Calculated properties

compound	symmetry	functional	result
Ca3RhBi3	C2/m	r2SCAN+rVV10	zz component of the Rh electric-field-gradient tensor in its principal axis system 4.42 ×10²¹ V/m²; η of the EFG at Rh 0.11
Sc3CrAl3Si2	P-62m	r2SCAN	zz component of the Sc electric-field-gradient tensor in its principal axis system -0.83 ×10²¹ V/m²; η of the EFG at Sc 0.17; abs(CQ) for Sc 4.43 MHz; position of the highest-frequency peak in the scandium NQR spectrum 0.947 MHz; zz component of the Cr electric-field-gradient tensor in its principal axis system -2.66 ×10²¹ V/m²; η of the EFG at Cr 0.12
RbUO3F	P2_1/m	r2SCAN	zz component of the F electric-field-gradient tensor in its principal axis system -3.49 ×10²¹ V/m²; η of the EFG at F 0.91
ordered K0.5Li0.5SrI3	R3	r2SCAN+rVV10	zz component of the K electric-field-gradient tensor in its principal axis system 0.37 ×10²¹ V/m²; η of the EFG at K 0.00; abs(CQ) for K 0.545 MHz; position of the highest-frequency peak in the potassium NQR spectrum 0.273 MHz; zz component of the Li electric-field-gradient tensor in its principal axis system 0.00 ×10²¹ V/m²
C9H14CuF3O3S	P-1	r2SCAN+rVV10	zz component of the Cu electric-field-gradient tensor in its principal axis system -5.08 ×10²¹ V/m²; η of the EFG at Cu 0.44; abs(CQ) for Cu 27.0 MHz; position of the highest-frequency peak in the copper NQR spectrum 14.0 MHz; zz component of the S electric-field-gradient tensor in its principal axis system -2.06 ×10²¹ V/m²; η of the EFG at S 0.53
Ti3CNS	P-3m1	r2SCAN	zz component of the C electric-field-gradient tensor in its principal axis system 0.56 ×10²¹ V/m²; η of the EFG at C 0.00; zz component of the N electric-field-gradient tensor in its principal axis system -0.41 ×10²¹ V/m²; η of the EFG at N 0.00; abs(CQ) for N 0.204 MHz; position of the highest-frequency peak in the nitrogen NQR spectrum 0.153 MHz
ordered Zr0.5Ti0.5F3	R-3m	r2SCAN+U	zz component of the Zr electric-field-gradient tensor in its principal axis system 0.37 ×10²¹ V/m²; η of the EFG at Zr 0.15; abs(CQ) for Zr 1.56 MHz; position of the highest-frequency peak in the zirconium NQR spectrum 0.465 MHz; zz component of the Ti electric-field-gradient tensor in its principal axis system 5.45 ×10²¹ V/m²; η of the EFG at Ti 0.08
C2H10Cl2N2	P2_1/c	r2SCAN+rVV10	zz component of the C electric-field-gradient tensor in its principal axis system 3.61 ×10²¹ V/m²; η of the EFG at C 0.40; zz component of the N electric-field-gradient tensor in its principal axis system 2.52 ×10²¹ V/m²; η of the EFG at N 0.11; abs(CQ) for N 1.25 MHz; position of the highest-frequency peak in the nitrogen NQR spectrum 0.969 MHz
La2Cu3Zn4Ga	P-4m2	r2SCAN	zz component of the La electric-field-gradient tensor in its principal axis system 4.20 ×10²¹ V/m²; η of the EFG at La 0.68; abs(CQ) for La 20.9 MHz; position of the highest-frequency peak in the lanthanum NQR spectrum 4.26 MHz; zz component of the Ga electric-field-gradient tensor in its principal axis system -5.66 ×10²¹ V/m²; η of the EFG at Ga 0.00
CaAgTl	P-6m2	r2SCAN	zz component of the Ca electric-field-gradient tensor in its principal axis system -0.13 ×10²¹ V/m²; η of the EFG at Ca 0.00; abs(CQ) for Ca 0.128 MHz; position of the highest-frequency peak in the calcium NQR spectrum 0.027 MHz; zz component of the Ag electric-field-gradient tensor in its principal axis system 11.3 ×10²¹ V/m²; η of the EFG at Ag 0.00
NaTlZrCl6	P-31c	r2SCAN+rVV10	zz component of the Na electric-field-gradient tensor in its principal axis system 0.18 ×10²¹ V/m²; η of the EFG at Na 0.00; abs(CQ) for Na 0.452 MHz; position of the highest-frequency peak in the sodium NQR spectrum 0.226 MHz; zz component of the Tl electric-field-gradient tensor in its principal axis system 0.37 ×10²¹ V/m²; η of the EFG at Tl 0.00
Y2ScPtGa3Ge2	Amm2	r2SCAN	zz component of the Y electric-field-gradient tensor in its principal axis system -0.77 ×10²¹ V/m²; zz component of the Sc electric-field-gradient tensor in its principal axis system -0.86 ×10²¹ V/m²; η of the EFG at Sc 0.05; abs(CQ) for Sc 4.60 MHz; position of the highest-frequency peak in the scandium NQR spectrum 0.985 MHz
chalcopyrite MgSnAs2	-	r2SCAN+rVV10	zz component of the As electric-field-gradient tensor in its principal axis system -21.0 ×10²¹ V/m²; η of the EFG at As 0.68; abs(CQ) for As 158 MHz; position of the highest-frequency peak in the arsenic NQR spectrum 84.8 MHz
Ca2CuGe3	Pmm2	r2SCAN	zz component of the Cu electric-field-gradient tensor in its principal axis system 5.27 ×10²¹ V/m²; η of the EFG at Cu 0.62; abs(CQ) for Cu 28.0 MHz; position of the highest-frequency peak in the copper NQR spectrum 14.9 MHz
Y3Co	Pnma	r2SCAN	zz component of the Co electric-field-gradient tensor in its principal axis system -4.43 ×10²¹ V/m²; η of the EFG at Co 0.66; abs(CQ) for Co 44.9 MHz; position of the highest-frequency peak in the cobalt NQR spectrum 9.18 MHz
P2-NaCoO2	P6_3/mmc	r2SCAN+U	zz component of the Na electric-field-gradient tensor in its principal axis system -1.82 ×10²¹ V/m²; η of the EFG at Na 0.00; abs(CQ) for Na 4.58 MHz; position of the highest-frequency peak in the sodium NQR spectrum 2.29 MHz; zz component of the Co electric-field-gradient tensor in its principal axis system -0.67 ×10²¹ V/m²; η of the EFG at Co 0.00
PbBiMnO6	P-31c	r2SCAN	zz component of the Mn electric-field-gradient tensor in its principal axis system 0.47 ×10²¹ V/m²; η of the EFG at Mn 0.25; abs(CQ) for Mn 3.79 MHz; position of the highest-frequency peak in the manganese NQR spectrum 1.12 MHz; zz component of the O electric-field-gradient tensor in its principal axis system -11.2 ×10²¹ V/m²; η of the EFG at O 0.25
finnemanite (Pb5As3O9Cl)	-	r2SCAN	zz component of the As electric-field-gradient tensor in its principal axis system -26.8 ×10²¹ V/m²; η of the EFG at As 0.36; abs(CQ) for As 202 MHz; position of the highest-frequency peak in the arsenic NQR spectrum 103 MHz; zz component of the Cl electric-field-gradient tensor in its principal axis system -0.84 ×10²¹ V/m²; η of the EFG at Cl 0.00
V2MoB6	P6/mmm	r2SCAN	zz component of the V electric-field-gradient tensor in its principal axis system 1.43 ×10²¹ V/m²; η of the EFG at V 0.00; abs(CQ) for V 1.79 MHz; position of the highest-frequency peak in the vanadium NQR spectrum 0.384 MHz; zz component of the Mo electric-field-gradient tensor in its principal axis system 4.63 ×10²¹ V/m²; η of the EFG at Mo 0.00
AuCu3-type YbTl3	-	r2SCAN	zz component of the Yb electric-field-gradient tensor in its principal axis system 0.00 ×10²¹ V/m²; zz component of the Tl electric-field-gradient tensor in its principal axis system 21.3 ×10²¹ V/m²; η of the EFG at Tl 0.00
CaAl2S4	Pnma	r2SCAN	zz component of the Ca electric-field-gradient tensor in its principal axis system -1.67 ×10²¹ V/m²; η of the EFG at Ca 0.45; abs(CQ) for Ca 1.65 MHz; position of the highest-frequency peak in the calcium NQR spectrum 0.346 MHz
LaAg4In2	I4/mmm	r2SCAN	zz component of the La electric-field-gradient tensor in its principal axis system -3.70 ×10²¹ V/m²; η of the EFG at La 0.00; abs(CQ) for La 18.4 MHz; position of the highest-frequency peak in the lanthanum NQR spectrum 3.95 MHz; zz component of the Ag electric-field-gradient tensor in its principal axis system 1.40 ×10²¹ V/m²; η of the EFG at Ag 0.00
Eu5Ru2O12	C2/m	r2SCAN	zz component of the Ru electric-field-gradient tensor in its principal axis system -1.81 ×10²¹ V/m²; η of the EFG at Ru 0.94; abs(CQ) for Ru 20.1 MHz; position of the highest-frequency peak in the ruthenium NQR spectrum 5.36 MHz
Ca3CuZn	C2/m	r2SCAN	zz component of the Cu electric-field-gradient tensor in its principal axis system 2.74 ×10²¹ V/m²; η of the EFG at Cu 0.48; abs(CQ) for Cu 14.6 MHz; position of the highest-frequency peak in the copper NQR spectrum 7.55 MHz; zz component of the Zn electric-field-gradient tensor in its principal axis system -1.44 ×10²¹ V/m²; η of the EFG at Zn 0.53
SrCu2GaAl	P4/nmm	r2SCAN	zz component of the Sr electric-field-gradient tensor in its principal axis system 0.94 ×10²¹ V/m²; η of the EFG at Sr 0.00; abs(CQ) for Sr 6.91 MHz; position of the highest-frequency peak in the strontium NQR spectrum 1.15 MHz; zz component of the Ga electric-field-gradient tensor in its principal axis system -3.73 ×10²¹ V/m²; η of the EFG at Ga 0.00
Mn4Pd5Ag	Pmmm	r2SCAN	zz component of the Ag electric-field-gradient tensor in its principal axis system 1.55 ×10²¹ V/m²; η of the EFG at Ag 0.00
Co5Rh	Amm2	r2SCAN	zz component of the Rh electric-field-gradient tensor in its principal axis system 1.97 ×10²¹ V/m²; η of the EFG at Rh 0.20
Rh3SnBi2	Cmcm	r2SCAN	zz component of the Sn electric-field-gradient tensor in its principal axis system 7.45 ×10²¹ V/m²; η of the EFG at Sn 0.07; zz component of the Bi electric-field-gradient tensor in its principal axis system 20.7 ×10²¹ V/m²; η of the EFG at Bi 0.18; abs(CQ) for Bi 211 MHz; position of the highest-frequency peak in the bismuth NQR spectrum 35.1 MHz
Cu3Cr4O12	Im-3	r2SCAN+U	zz component of the Cu electric-field-gradient tensor in its principal axis system -13.8 ×10²¹ V/m²; η of the EFG at Cu 0.09; abs(CQ) for Cu 73.3 MHz; position of the highest-frequency peak in the copper NQR spectrum 36.7 MHz; zz component of the Cr electric-field-gradient tensor in its principal axis system 4.12 ×10²¹ V/m²; η of the EFG at Cr 0.82
Tl2MnSb2Se6	C2/m	r2SCAN+rVV10	zz component of the Sb electric-field-gradient tensor in its principal axis system -0.65 ×10²¹ V/m²; η of the EFG at Sb 0.49; abs(CQ) for Sb 8.51 MHz; position of the highest-frequency peak in the antimony NQR spectrum 2.45 MHz
Rh2Si	Pnma	r2SCAN	zz component of the Si electric-field-gradient tensor in its principal axis system 2.01 ×10²¹ V/m²; η of the EFG at Si 0.41
Ca5Ge3F	I4/mcm	r2SCAN	zz component of the F electric-field-gradient tensor in its principal axis system 0.85 ×10²¹ V/m²; η of the EFG at F 0.00